Simulation summary

According to GGA-PBEsol, PbC5 [P3m1] has a unit cell volume of 57.04 Å³, a number of formula units Z of 1 and a volume per atom of 9.506 Å³.

According to r2SCAN+U, YUCl6 [R-3] has a unit cell volume (hexagonal axes, 24 atoms) of 723.8 Å³.

At the AM05 level, delta-AuSn shows a unit cell volume (Z = 2) of 90.16 Å³.

According to BEEF-vdW, Na2Cu2ZrTe4 [No. 12] has a unit cell volume of 475.8 Å³ and a number of formula units Z of 2.

At the r2SCAN+rVV10 level, Ga5As3Te3 [No. 8] shows a unit cell volume (22 atoms) of 574.9 Å³.

At the GGA-PBEsol level, ZrRhPtPd [No. 47] shows a unit cell volume (Z = 1) of 61.79 Å³.

According to r2SCAN+U, FeCrF6 [No. 148] has a unit cell volume (hexagonal axes) of 289.2 Å³, a number of atoms in the cell of 24 and a volume per atom of 12.05 Å³.

According to rev-vdW-DF2, As2Se5 [No. 12] has a unit cell volume of 352.1 Å³ and a number of atoms in the cell of 14.